Simulation summary

crystal	space group	case	functional	remark	electron peak velocity v_peak [10⁷ cm/s]	field strength at which the electron drift velocity rises to 90% of its maximum [kV/cm]	threshold field Eth for peak electron velocity [kV/cm]	electron drift velocity reduction from E_peak to 2E_peak [%]	electron vd (100 kV/cm) [10⁷ cm/s]	average electron energy at 100 kV/cm [eV]
BaYCuSe3	Cmcm	bands: hse06, direction: fastest, kelvin: 300, field: 100, length: 50, mass: 0.4	ensemble Monte Carlo (on r²SCAN's valleys corrected by HSE06, with an input set by hand)	with an input chosen by hand	0.79	130	170	27	0.54	0.079